Calculated properties

## monoclinic Cd$_2$(SO$_4$)(OH)$_2$ [C2/c, #15], p-type conduction
r2SCAN + SOC results
S at carrier concentration 1e+18 cm⁻³ and T = 600 K: 725 μV/K
S at carrier concentration 1e+19 cm⁻³ and T = 600 K: 527 μV/K
S at carrier concentration 1e+20 cm⁻³ and T = 600 K: 331 μV/K
S at carrier concentration 1e+21 cm⁻³ and T = 600 K: 151 μV/K